{"compound": "Sn₂Sb₃O₁₀", "space_group": "C2/m", "method": "DFT (PBEsol)", "volume of the unit cell [Å³]": 403.1, "number of atoms in the cell": 30, "volume per atom [Å³]": 13.44}
{"compound": "IrCoNi₄Al₆", "space_group": "I4mm", "method": "PET-OMat-S (machine-learned potential)", "volume of the unit cell (Z = 2) [Å³]": 295.8}